DFT results

Crystal  Space group  Theory  Calculated smallest direct gap [eV]  Calculated E_g (with SOC) [eV]
AcFe2Cl8  P-1, #2  hybrid DFT (HSE06)  2.25  1.44